DFT results

Calculations on Pd$_{3}$Pt$_{9}$Al$_{4}$ [Amm2, No. 38] with WC yield a mean density of states in a window of roughly ±0.4 eV centred on E$_{F}$ of 0.570 states/eV per atom.
With r2SCAN+rVV10, we obtain for orthorhombic BaSiN$_{2}$(010) on cubic ZnS(110) a work of interfacial separation of 0.335 J m-2, a minimum interfacial distance of 3.37 Å and a potential step due to the interface dipole of -1.92 eV.